r²SCAN+U predicts that MgCr4O8 (R-3m) has an E_hull of 98 meV atom⁻¹, a Fermi-level density of states of 0.14 per eV per atom, a bare electronic specific heat coefficient γ of 4.2 mJ/(mol K²) and a crystallographic density D_x of 4.17 g/cm^3.

DFT-r2SCAN predicts that wurtzite MgSe (P63mc) has a lowest q = 0 optical phonon frequency ν_opt (minus sign if imaginary) of 60.61 cm^-1, an average linear thermal expansion coefficient at 300 K of 5.400 ppm/K, an α_⊥c(300 K) of 6.841 ppm/K, a linear thermal expansion coefficient parallel to the c axis at 300 K of 2.518 ppm/K, a Grüneisen constant γ at 300 K of 0.561 and a constant-pressure heat capacity at 300 K of 45.96 J/(mol K). Experimentally, MgSe (rock salt, Fm-3m) has a heat capacity of 47.98 J/(mol K) (298 K).

DFT-r2SCAN predicts that LaMg2PtIn (I4mm) has an E_hull of 62 meV atom⁻¹, an atomization energy per atom of 3.77 eV per atom, a Fermi-level density of states of 0.51 per eV per atom, a bare electronic specific heat coefficient γ of 5.95 mJ/(mol K²), a crystallographic density D_x of 6.90 g/cm^3 and an energy of formation including the spin-orbit interaction of -0.673 eV per atom.

DFT-r2SCAN gives Mn2Pt9Cu (P4/mmm, No. 123) an E_hull of 3 meV atom⁻¹, an atomization energy per atom of 5.51 eV per atom, a Fermi-level density of states of 0.82 per eV per atom, a bare electronic specific heat coefficient γ of 23.2 mJ/(mol K²), a crystallographic density D_x of 18.07 g/cm^3 and an energy of formation including the spin-orbit interaction of -0.366 eV per atom.